compound  space group  case  method  remark  result
NbPt$_{2}$ in contact with InGaAs$_{2}$(110)  -  -  r2SCAN with HSE06 band edges  this method failed its lab check  Schottky barrier Φ$_{n}$ -0.10 eV; Schottky barrier Φ$_{p}$ 0.62 eV
LaAgSi  I4$_{1}$md  +2.4% isotropic strain within the (001) plane  PET-MAD-S 1.6 (machine-learned potential)  -  lowest optical phonon frequency at Γ (imaginary shown as negative) 62.64 cm⁻¹
Ta$_{2}$CN  P3m1  -3% isotropic strain within the (0001) plane  DFT-r2SCAN  -  average volume per atom 13 Å³ per atom
CdV$_{2}$(P$_{2}$O$_{7}$)$_{2}$  P$\bar{1}$  -  r2SCAN+U  -  energy above the convex hull 0.0 meV atom⁻¹; volumetric mass density 3.73 g/cm^3
SrFe$_{2}$OS$_{2}$  Pmmn  -  DFT-r2SCAN  -  dω_max/dP 6.9 cm-1/GPa; −d ln ω$_{max}$/d ln V 0.64; minimum phonon Gruneisen parameter with a low-frequency cutoff of 50 cm-1 0.5; bulk modulus of elasticity 60 GPa
BiAuS$_{2}$  P1  -  r2SCAN+rVV10  -  effective mass m$_{n}$* for electrons 16° away from the a axis 0.20 m_0; electron effective mass at 18° from the c axis 0.61 m_0; effective electron mass at 23° to the b* axis 1.1 m_0
L12 TiIr$_{3}$  -  -  DFT-r2SCAN  -  ω$_{max}$ 281 cm⁻¹; phonon band centre 164 cm⁻¹; Debye characteristic temperature from the first moment of the phonon spectrum 315 K; widest gap in the phonon density of states 0 cm⁻¹; zero-point energy 30.6 meV atom⁻¹; constant-volume specific heat (Cv, 298 K) 0.151 kJ/(kg K)
NaRh6Sb4  P-6m2  gap: HSE06, wavelength: 193, period: 100, width: 30, height: 150  an index that was given by hand  with an index that was given by hand  wire grid polarizer contrast ratio at 193 nm 15.1 dB; wire grid polarizer transmission (193 nm) 28 %; n (film, λ = 193 nm) 1.26; 193 nm k value of the film 2.02